{"formula": "huntite (CaMg₃(CO₃)₄)", "xc": "DFT (r2SCAN)", "vibrational entropy at 50 K [J/(mol K)]": 14, "vibrational entropy at 100 K [J/(mol K)]": 62, "vibrational entropy at 200 K [J/(mol K)]": 186, "vibrational entropy at 298 K [J/(mol K)]": 294, "vibrational entropy at 600 K [J/(mol K)]": 544, "vibrational entropy at 1000 K [J/(mol K)]": 766, "observed": "standard entropy 299.5 J/(mol K) (huntite, 298.15 K)"}